{"compound": "TaSbO5", "space_group": "C2/c", "system": "random alloy", "method": "HSE06", "calculated E_g^SOC [eV]": 3.71}
{"compound": "IrNiCu", "space_group": "P3m1, #156", "method": "PBEsol", "magnetic moment [μB per atom]": 0.21}